crystal, space group, method, result
La2Pt2In, P4/mbm, r²SCAN, conventional cell volume 247.9 Å³; number of atoms in the cell 10
NiAu2Bi4, R-3m, r2SCAN+rVV10, "conventional cell volume (hexagonal axes, 21 atoms) 519.8 Å³"
Sr3Ca3Sn10, C2, HISS, conventional cell volume 968.4 Å³; number of formula units Z 2; volume per atom 30.26 Å³
InRuO3, Pnma, r2SCAN+rVV10, conventional cell volume (20 atoms) 220.6 Å³; volume per atom 11.03 Å³
ScWMo2, P4/nmm, r²SCAN, conventional cell volume (Z = 2) 140.5 Å³
SrCdHf2O6, Pmc21, r²SCAN, conventional cell volume 260.8 Å³; number of formula units Z 2
LaScSiO, P4/nmm, r²SCAN, conventional cell volume 174.2 Å³; number of atoms in the cell 8
BiVO4, C2, r²SCAN, conventional cell volume (12 atoms) 185.5 Å³